hybrid DFT (HSE06) predicts that ordered Si0.5Ge0.5 (#156) ((0001) plane strained biaxially by +1.5%) has a cell volume per atom of 21.9 Å3/atom.
DFT (r2SCAN) gives Pu2TcPt3Si4 (#115) a cell volume per atom of 17.4 Å3/atom.